{"compound": "Tl2Cu2US4", "space_group": "C2/m", "method": "DFT (r2SCAN)", "uranium site moment [μ_B]": 1.93}